manganese carbodiimide in No. 166 by r2SCAN -> elongation of the equilibrium crystal shape 1.75, equilibrium morphology flatness 1, percentage area of the main crystallographic form in the equilibrium habit 100 %, average surface energy of the equilibrium crystal shape 0.43 J m-2, energy of formation of a 5 nm nanocrystal -0.256 eV per atom, particle sphericity from the Wulff construction 0.76